Calculated properties

We ran r²SCAN on intermetallic Mg3Pt2Ga4 (C2/m) and found that its energy above hull is 12 meV/atom, its cohesive energy is 3.69 eV/atom, its states at Fermi level is 0.25 per eV per atom, its unenhanced Sommerfeld coefficient is 5.31 mJ/(mol K²), its density is 8.16 g/cm³ and its formation energy with spin-orbit coupling is -0.581 eV/atom. When intermetallic Ti3PdAl2 (Cmmm) is calculated with r²SCAN, the energy above hull is 1 meV/atom, the cohesive energy is 4.74 eV/atom, the states at Fermi level is 0.50 per eV per atom, the unenhanced Sommerfeld coefficient is 7.02 mJ/(mol K²) and the density is 5.28 g/cm³. We ran r²SCAN on intermetallic Ba8Ag2Ga (C2/m) and found that its energy above hull is 44 meV/atom, its cohesive energy is 2.41 eV/atom, its states at Fermi level is 0.83 per eV per atom, its unenhanced Sommerfeld coefficient is 21.4 mJ/(mol K²) and its density is 4.61 g/cm³. When intermetallic Sr2IrZn (Amm2) is calculated with r²SCAN, the energy above hull is 51 meV/atom, the cohesive energy is 3.34 eV/atom, the states at Fermi level is 0.43 per eV per atom, the unenhanced Sommerfeld coefficient is 4.08 mJ/(mol K²), the density is 6.46 g/cm³ and the formation energy with spin-orbit coupling is -0.277 eV/atom. We ran r2SCAN+rVV10 on intermetallic SrPdBi (P-6m2) and found that its energy above hull is 24 meV/atom, its cohesive energy is 3.79 eV/atom, its states at Fermi level is 0.45 per eV per atom, its unenhanced Sommerfeld coefficient is 3.15 mJ/(mol K²), its density is 8.15 g/cm³ and its formation energy with spin-orbit coupling is -0.798 eV/atom. When intermetallic Mg4IrPt2 (R-3m) is calculated with r²SCAN, the energy above hull is 80 meV/atom, the cohesive energy is 4.24 eV/atom, the states at Fermi level is 0.25 per eV per atom, the unenhanced Sommerfeld coefficient is 4.20 mJ/(mol K²), the density is 9.41 g/cm³ and the formation energy with spin-orbit coupling is -0.590 eV/atom. We ran r²SCAN on intermetallic La2MgAu4Ga3 (P-4m2) and found that its energy above hull is 35 meV/atom, its cohesive energy is 3.92 eV/atom, its states at Fermi level is 0.57 per eV per atom, its unenhanced Sommerfeld coefficient is 13.4 mJ/(mol K²), its density is 10.12 g/cm³ and its formation energy with spin-orbit coupling is -0.768 eV/atom. We ran r²SCAN on Ca3Au4In (R-3m) and found that its energy above hull is 56 meV/atom, its cohesive energy is 3.53 eV/atom, its states at Fermi level is 0.40 per eV per atom, its unenhanced Sommerfeld coefficient is 7.52 mJ/(mol K²), its density is 9.44 g/cm³ and its formation energy with spin-orbit coupling is -0.733 eV/atom. We ran r²SCAN on LaPdP (I41md) and found that its energy above hull is 25 meV/atom, its cohesive energy is 5.22 eV/atom, its states at Fermi level is 0.35 per eV per atom, its unenhanced Sommerfeld coefficient is 2.46 mJ/(mol K²) and its density is 7.19 g/cm³. When the lanthanum cobalt silver carbide La2CoAgC (P4/mmm) is calculated with r²SCAN, the energy above hull is 0.0 meV/atom, the cohesive energy is 4.87 eV/atom, the states at Fermi level is 0.45 per eV per atom, the unenhanced Sommerfeld coefficient is 5.30 mJ/(mol K²) and the density is 7.10 g/cm³. When MnCoYBaO5 (Cm) is calculated with r2SCAN+U, the energy above hull is 40 meV/atom, the states at Fermi level is 0.11 per eV per atom, the unenhanced Sommerfeld coefficient is 2.34 mJ/(mol K²) and the density is 6.05 g/cm³. We ran r²SCAN on CaY5 (P-62m) and found that its energy above hull is 39 meV/atom, its cohesive energy is 3.74 eV/atom, its states at Fermi level is 0.67 per eV per atom, its unenhanced Sommerfeld coefficient is 9.48 mJ/(mol K²) and its density is 3.89 g/cm³.